Computed values

Ca2AuO2Br [R-3m, No. 166] / r²SCAN / conventional cell volume (hexagonal axes, 18 atoms) 356.9 Å³ / volume per atom 19.83 Å³
Fe5PtNi4 [P4/mmm, No. 123] / PET-OMat-S (machine-learned potential) / conventional cell volume (Z = 1) 118.3 Å³
rutile NbO2 / PET-OMat-S (machine-learned potential) / conventional cell volume 73.68 Å³ / number of atoms in the cell 6
Li2Sn2Se3 [C2/m, No. 12] / r²SCAN / conventional cell volume 346.6 Å³ / number of atoms in the cell 14